Computed values

monoclinic CuGe3MgN5 (Cc)
functional: r2SCAN meta-GGA
cell volume: 453.6 Å³
number of formula units Z: 4
volume per atom: 11.34 Å³

orthorhombic F4Li2Mg (Pbam)
functional: r2SCAN meta-GGA
cell volume: 135.8 Å³
number of atoms in the cell: 14